GaNi12Zr3 in P4/mmm / r²SCAN / unit-cell volume 197.8 Å³ / number of atoms in the cell 16
CoPd5 in Cmmm / r²SCAN / unit-cell volume 173.7 Å³ / number of formula units Z 2
GaHg2AgSe2S2 in Fmm2 / DFT-LDA / unit-cell volume (32 atoms) 773.1 Å³
CuAuRb2O2 in C2/m / r²SCAN / unit-cell volume (12 atoms) 305.9 Å³ / volume per atom 25.49 Å³
Sn3Fe2Mn in Cmmm / r²SCAN / unit-cell volume 224.4 Å³ / number of atoms in the cell 12 / volume per atom 18.70 Å³
PrH3 in C2/m / r²SCAN / unit-cell volume 165.9 Å³ / number of atoms in the cell 16 / volume per atom 10.37 Å³
Cs2RbAsF6 in Fm-3m / r²SCAN / unit-cell volume (Z = 4) 836.1 Å³
CuYSTe in P2_1/c / HSE / unit-cell volume (Z = 4) 346.1 Å³